DFT results

Formula; Space group; Theory; Result
SrCaTiRuO6; Pmmm, no. 47; DFT-PBEsol; "unit cell volume (Z = 1) 115.7 Å³; volume per atom 11.57 Å³"
C40 CrSi2; P6222, no. 180; PET-OMat-S+D3(BJ) (machine-learned potential); "unit cell volume 103.1 Å³; number of atoms in the cell 9"
CdS; R3m, no. 160; DFT-PBEsol; "unit cell volume (hexagonal axes) 744.4 Å³; number of atoms in the cell 30"
Eu2Pt2Cd; Immm, no. 71; DFT-r2SCAN; "unit cell volume 235.3 Å³; number of formula units Z 2"
ZrGe; Pnma; r2SCAN+rVV10; unit cell volume (8 atoms) 149.2 Å³
orthorhombic OsB2; -; optB86b-vdW; "unit cell volume 55.26 Å³; number of atoms in the cell 6"
CsBaP; P4/nmm; DFT-r2SCAN; "unit cell volume (Z = 2) 262.1 Å³; volume per atom 43.69 Å³"
Pb2BiCl; R-3m, no. 166; r2SCAN+rVV10; "unit cell volume (hexagonal axes) 384.6 Å³; number of atoms in the cell 12"